Q: What does AMSET without the carriers' screening of phonons (r²SCAN's bands fitted to HSE06's, with spin-orbit coupling) give for AgMg2GaSe4 (Pmn21) (temperature: 600, bands: hse06, carriers: electrons, doping: 19)?
A: The electron mobility at 600 K (AMSET) is 90 cm²/Vs, the second-best-axis μ<sub>n</sub> at 600 K computed with AMSET is 92 cm²/Vs, the relative contribution of polar optical phonons to electron scattering in the pure crystal at 600 K is 96 %, the polar optical phonon scattering rate of electrons in the pure crystal at 600 K is 95.8 per ps, the electron drift mobility μ computed using AMSET at a carrier density of 10¹⁹ cm⁻³ and 600 K is 68 cm²/Vs and the AMSET n-type conductivity at 600 K for n = 10¹⁹ cm⁻³ is 109 S/cm.